Computed values

Q: What does WC give for Hf4Mo (R-3m)?
A: The volume of the conventional unit cell (hexagonal axes) is 299.8 Å³ and the number of atoms in the cell is 15.

Task: estimate the DFT-PBEsol result for ScTe (P63/mmc).
Answer: unit cell volume 194.8 Å³ and number of atoms in the cell 8

Q: What does DFT-PBEsol give for fcc platinum?
A: The unit cell volume is 60.14 Å³ and the number of atoms in the cell is 4.

Q: What does DFT-PBEsol give for BeCu2S4Si (I-42m)?
A: The unit cell volume is 260.8 Å³, the number of atoms in the cell is 16 and the volume per atom is 16.30 Å³.

Task: estimate the DFT-r2SCAN result for Al3Zr4 (P6/mmm).
Answer: unit cell volume (Z = 1) 138.2 Å³

Q: What does r2SCAN+rVV10 give for Ru3W (P63/mmc)?
A: The unit cell volume is 111.5 Å³, the number of formula units Z is 2 and the volume per atom is 13.94 Å³.

Task: estimate the DFT-r2SCAN result for monoclinic scandium oxyfluoride (P21/c).
Answer: unit cell volume 137.2 Å³ and number of atoms in the cell 12

Q: What does r2SCAN+rVV10 give for Ca3S2Se2Sn (P4/mmm)?
A: The cell volume V (8 atoms) is 197.4 Å³.

Q: What does DFT-PBE give for Cu2GePSb (P4mm)?
A: The unit-cell volume is 99.47 Å³, the number of atoms in the cell is 5 and the volume per atom is 19.89 Å³.

Q: What does DFT-r2SCAN give for BaCrN2 (Cmce)?
A: The cell volume V is 520.0 Å³ and the number of formula units Z is 8.

Q: What does DFT-PBEsol give for Ga2OY4 (P21/m)?
A: The conventional cell volume is 329.5 Å³ and the number of atoms in the cell is 14.

Q: What does DFT-r2SCAN give for KLaSi (P-1)?
A: The unit cell volume (Z = 16) is 1985 Å³.

Q: What does DFT-r2SCAN give for cobalt triphosphide (CoP3) (Im-3)?
A: The unit cell volume (32 atoms) is 454.7 Å³.

Q: What does TPSS give for ordered Sr0.5Ca0.5Mg2AsP (Cmmm)?
A: The cell volume V is 462.7 Å³, the number of atoms in the cell is 20 and the volume per atom is 23.13 Å³.

Q: What does DFT-PBE give for ordered CuTa0.5Nb0.5S3 (Pmc21)?
A: The unit-cell volume is 405.7 Å³ and the number of atoms in the cell is 20.

Q: What does DFT-PBE give for ordered Hf0.125Ti0.875Si (Pm)?
A: The unit cell volume (16 atoms) is 243.6 Å³ and the volume per atom is 15.23 Å³.